Computed values

InAl (space group P2$_1$/m) by r2SCAN => field gradient Vzz (In) -1.10 ×10²¹ V/m², field gradient's asymmetry (In) 0.33, quadrupole coupling size (In) 20.5 MHz, highest NQR line (In) 3.39 MHz, field gradient Vzz (Al) 0.20 ×10²¹ V/m², field gradient's asymmetry (Al) 0.98